Simulation summary

compound & space group & functional & remark & result \\
\hline
Y2ZnRuO6 & Pmmm & r²SCAN & - & net magnetic moment 0.00 μB per formula unit \\
triclinic MnSnSe₄ & P-1 & LDA & another spin order may be lower & net moment per formula unit 2.87 μB \\
trigonal VSiCSn & P3m1 & rev-vdW-DF2 & another spin order may be lower & magnetic moment 3.12 μB/formula unit \\
tetragonal AgCuB₂S₄ & I-4 & HSE06 & - & total spin moment 0.00 μB/formula unit \\
monoclinic EuSeS & Cm & SOGGA & another spin order may be lower & net magnetic moment 6.00 μB per formula unit \\
rhombohedral La₂Zr₃N₄ & R-3m & r²SCAN & the magnetic order is undecided & total magnetic moment per formula unit 0.00 μB \\
cubic Li₃AgCl₄ & P-43m & r²SCAN & - & total magnetic moment 0.00 μB/formula unit \\
tetragonal Tl₂MgSnTe₄ & I-42m & HSEsol & - & net magnetic moment 0.00 μB per formula unit \\
trigonal MgRh₃Zn₂ & P-3m1 & r²SCAN & - & net magnetic moment 0.00 μB per formula unit \\
LuBiAsCl3 & P-3 & r2SCAN+rVV10 & - & net magnetic moment 0.00 μB per formula unit \\
Y4Cu7O16 & P-1 & r²SCAN & - & magnetic moment per formula unit 0.00 μB \\
monoclinic NiFe & C2/m & HSE06 & doubtful: it relaxed to a cell whose proportions differ from the given one's by over 8% & total spin moment 4.14 μB per formula unit \\
orthorhombic ZnPt₃O₆ & Cmmm & r2SCAN+rVV10 & - & magnetic moment per formula unit 0.00 μB \\
hexagonal LuTh₂Al₆ & P6/mmm & PBE & - & total magnetization per formula unit 0.00 μB \\
cubic LiSn₄Se₈ & F-43m & r2SCAN+rVV10 & - & magnetic moment 0.00 μB/formula unit \\
Ti2Fe2RuIrAl2 & P-4m2 & r²SCAN & - & net magnetic moment 0.67 μB per formula unit \\
trigonal Ir₂BiO₆ & P-31m & r²SCAN & not the ground state & magnetic moment per formula unit 2.38 μB \\
orthorhombic BaCaNb₂O₆ & Pmn2₁ & r²SCAN & - & net magnetic moment 0.00 μB per formula unit \\
Sr2SI2 & P-3m1 & r²SCAN & - & total magnetic moment 0.00 μB/formula unit \\
stibnite Sb2S3 & Pnma & r2SCAN+rVV10 & - & net magnetic moment 0.00 μB per formula unit \\
Sr2FeSbO6 & C2/m & PBE+U & - & magnetic moment 0.00 μB/formula unit \\
monoclinic VSnTeS₂Se & Cm & rVV10 & another spin order may be lower & magnetic moment per formula unit 0.97 μB \\
hexagonal Cs₃Fe₂F₉ & P6₃/mmc & r2SCAN+U & the magnetic order is undecided & total spin moment 0.00 μB per formula unit \\
trigonal CaPt₆B₄ & P-3m1 & r²SCAN & - & net moment per formula unit 0.00 μB \\